Calculated properties

potassium aurate(III) (KAuO$_2$) [Pmmm, orthorhombic]
functional: r²SCAN
cell volume V: 63.48 Å³
number of atoms in the cell: 4

alpha-germanium monotelluride [R3m, rhombohedral]
functional: PBEsol
cell volume V (hexagonal axes): 157.7 Å³
number of formula units Z: 3

CsCuTeS$_7$ [C2, monoclinic]
functional: r²SCAN+rVV10
cell volume V (Z = 4): 1124 Å³

SrAuSn$_2$ [Cmcm, orthorhombic]
functional: PBEsol
cell volume V: 431.2 Å³
number of formula units Z: 4

Ga5AlAs6 [Cm]
functional: PBE
cell volume V (24 atoms): 573.9 Å³
volume per atom: 23.91 Å³

InGaAlN3 [P3m1]
functional: PBE
cell volume V: 154.4 Å³
number of formula units Z: 2

tetragonal BaPbO3 [I4/mcm]
functional: r²SCAN+rVV10
cell volume V (Z = 4): 311.5 Å³

Ti3NbAl12 [Im-3m]
functional: PBEsol
cell volume V: 495.8 Å³
number of atoms in the cell: 32

TaRh [Pnma, orthorhombic]
functional: HSE06
cell volume V: 250.9 Å³
number of atoms in the cell: 16
volume per atom: 15.68 Å³

Ga$_2$Al$_5$PAs$_6$ [Cm, monoclinic]
functional: GFN1-xTB (tight binding)
cell volume V (28 atoms): 621.5 Å³
volume per atom: 22.20 Å³

SrMn3Ni6P5 [P63/mmc]
functional: PBE
cell volume V: 393.9 Å³
number of atoms in the cell: 30

Mg4TiAg [P4/mmm]
functional: r²SCAN+rVV10
cell volume V: 116.7 Å³
number of atoms in the cell: 6

MgMnCo$_4$ [F$\bar{4}$3m, cubic]
functional: PBE
cell volume V (24 atoms): 305.0 Å³

Nb$_4$Au$_3$ [P6/mmm, hexagonal]
functional: SCAN+rVV10
cell volume V (Z = 1): 121.1 Å³

Ga$_2$InNSb$_2$ [Imm2, orthorhombic]
functional: r²SCAN+SOC
cell volume V: 281.7 Å³
number of formula units Z: 2

LaHfAs$_2$ [R$\bar{3}$m, rhombohedral]
functional: PET-OMat-S (machine-learned potential)
cell volume V (hexagonal axes, Z = 3): 288.1 Å³

Ta$_2$Nb$_3$Au [Cmmm, orthorhombic]
functional: vdW-DF-C09
cell volume V: 209.5 Å³
number of formula units Z: 2

TaW4Ru4 [I4/mmm]
functional: r²SCAN
cell volume V: 276.5 Å³
number of formula units Z: 2
volume per atom: 15.36 Å³

CuAgAl$_2$S$_4$ [I$\bar{4}$, tetragonal]
functional: LDA
cell volume V: 304.5 Å³
number of formula units Z: 2

La$_4$PdPSeS [P2/m, monoclinic]
functional: MS1
cell volume V (Z = 1): 220.3 Å³
volume per atom: 27.54 Å³

Mo$_3$MnGa$_2$C$_2$ [P3m1, trigonal]
functional: r²SCAN
cell volume V: 102.8 Å³
number of formula units Z: 1

InAs [Pa-3]
functional: PBEsol
cell volume V (16 atoms): 409.8 Å³

Bi$_2$S$_2$Te [I4$_1$md, tetragonal]
functional: PET-MAD-S 1.6 (machine-learned potential)
cell volume V (Z = 4): 693.2 Å³

Li2CeP2 [P-3m1]
functional: r²SCAN
cell volume V: 99.35 Å³
number of formula units Z: 1

Na$_2$HfAs$_2$ [P$\bar{3}$m1, trigonal]
functional: r²SCAN
cell volume V (Z = 1): 113.3 Å³

magnesium tetraphosphide (MgP$_4$) [P2$_1$/c, monoclinic]
functional: PBEsol
cell volume V (Z = 2): 193.0 Å³

copper(I) ferrite (CuFeO$_2$) [Pna2$_1$, orthorhombic]
functional: r²SCAN+U
cell volume V: 189.9 Å³
number of formula units Z: 4

Cu$_4$Ga$_3$FeS$_8$ [C2, monoclinic]
functional: MACE-MPA-0 (machine-learned potential)
cell volume V: 608.7 Å³
number of atoms in the cell: 32
volume per atom: 19.02 Å³

orthorhombic bismuth metasilicate [Cmc2$_1$, orthorhombic]
functional: HSE06
cell volume V (32 atoms): 451.2 Å³

In2GaAlP4 [Pmm2]
functional: LDA
cell volume V (8 atoms): 178.2 Å³
volume per atom: 22.27 Å³

BaAuGaSn$_2$ [I4mm, tetragonal]
functional: MS-B86bl
cell volume V: 262.4 Å³
number of atoms in the cell: 10

Al$_4$N$_2$PAs [Amm2, orthorhombic]
functional: PBEsol
cell volume V (16 atoms): 242.5 Å³